Calculated properties

MS0 predicts that Au<sub>4</sub>In<sub>3</sub>Sb (No. 25) has a cell volume V of 166.3 Å³ and a number of atoms in the cell of 8.
PET-OMAD-S (machine-learned potential) predicts that Ba5Ga5Cd (P-6m2) has a unit cell volume (11 atoms) of 331.2 Å³.
r2SCAN+rVV10 predicts that Na<sub>3</sub>TlF<sub>6</sub> (No. 146) has a unit-cell volume (hexagonal axes) of 420.6 Å³ and a number of atoms in the cell of 30.
DFT-PBE predicts that L12 PdCu<sub>3</sub> has a volume of the conventional unit cell of 51.85 Å³ and a number of formula units Z of 1.
PET-OMat-S (machine-learned potential) gives MgNiTe4 (P21/c) a cell volume (Z = 2) of 310.5 Å³ and a volume per atom of 25.88 Å³.
DFT-PBEsol gives BaSb2O6 (P-31m) a unit cell volume (Z = 1) of 143.2 Å³ and a volume per atom of 15.91 Å³.
r2SCAN+rVV10 predicts that cubic ZrOS has a cell volume V of 185.8 Å³ and a number of formula units Z of 4.
DFT (r2SCAN) gives B<sub>2</sub>AsN (No. 160) a cell volume (hexagonal axes, Z = 6) of 234.7 Å³.
DFT (r2SCAN) predicts that A15 Mo<sub>3</sub>Al has a cell volume of 121.0 Å³ and a number of atoms in the cell of 8.
r2SCAN+rVV10 gives ordered TlI<sub>0.4</sub>Cl<sub>0.6</sub> (No. 12) a cell volume V (20 atoms) of 722.8 Å³.
rev-vdW-DF2 predicts that B<sub>2</sub>NP (No. 156) has a cell volume of 128.4 Å³, a number of formula units Z of 3 and a volume per atom of 10.70 Å³.
vdW-DF3-opt2 gives hexagonal Pd2Ge (P-62m) a cell volume of 135.5 Å³ and a number of formula units Z of 3.
DFT-PBEsol predicts that ScAgSe<sub>2</sub> (No. 10) has a volume of the unit cell of 182.7 Å³ and a number of atoms in the cell of 8.
DFT (r2SCAN) gives HoPt<sub>3</sub> (No. 221) a unit cell volume (4 atoms) of 67.72 Å³.
AM05 predicts that Heusler Ru<sub>2</sub>TiSi has a conventional cell volume (Z = 4) of 208.3 Å³ and a volume per atom of 13.02 Å³.
MACE-MPA-0 (machine-learned potential) gives ordered Ba<sub>2</sub>Sb<sub>0.5</sub>As<sub>0.25</sub>P<sub>0.25</sub> (No. 38) a unit cell volume of 972.5 Å³ and a number of atoms in the cell of 24.